We ran r2SCAN+rVV10 on FeHO2 (space group C2/c) and found that its magnetic moment is 0.00 μB/formula unit.
We ran r2SCAN on MnNb6Ru5 (space group Immm) and found that its magnetic moment is 0.00 μB/formula unit.
We ran PBEsol+U+SOC on Na2ScTiSe4 (space group P2/m) (remark: another spin order may be lower) and found that its magnetic moment is 1.00 μB/formula unit.
When Fe6Sc2Ta3Ti (space group I4mm) is calculated with r2SCAN+rVV10 (remark: another spin order may be lower), the magnetic moment is 1.43 μB/formula unit.
When chalcopyrite AlCuS2 is calculated with r2SCANh, the magnetic moment is 0.00 μB/formula unit.
When AsGe8Mg8N31Sn8Zn8 (space group P1) is calculated with r2SCAN, the magnetic moment is 0.00 μB/formula unit.
When AgGe16In16Te47 (space group P1) is calculated with r2SCAN+rVV10, the magnetic moment is 0.00 μB/formula unit.
We ran rev-vdW-DF2 on jamesonite FePb4S14Sb6 and found that its magnetic moment is 0.00 μB/formula unit.
When B2Fe (space group P63/mmc) is calculated with r2SCAN, the magnetic moment is 0.00 μB/formula unit.
When CoFe (space group P-3m1) is calculated with r2SCAN, the magnetic moment is 4.7 μB/formula unit.
We ran r2SCAN+rVV10 on Ca3SnTe4 (space group P4/mmm) and found that its magnetic moment is 0.00 μB/formula unit.
When AlInN2 (space group Pmc21) is calculated with r2SCAN, the magnetic moment is 0.00 μB/formula unit.